Simulation summary

With HSE06 hybrid DFT, we obtain for orthorhombic HfZn₅ in #65 a volume of the unit cell of 191.8 Å³, a number of formula units Z of 2 and a volume per atom of 15.98 Å³.
With r2SCAN+rVV10, we obtain for hexagonal LiPt in #187 a volume of the conventional unit cell (2 atoms) of 26.88 Å³ and a volume per atom of 13.44 Å³.
With r2SCAN+rVV10, we obtain for ZrTi2Te6 in P-31m a unit-cell volume of 256.7 Å³ and a number of formula units Z of 1.
With HISS, we obtain for rhombohedral Zr₂VCr in #166 (remark: doubtful) a unit cell volume (hexagonal axes) of 475.3 Å³, a number of atoms in the cell of 24 and a volume per atom of 19.81 Å³.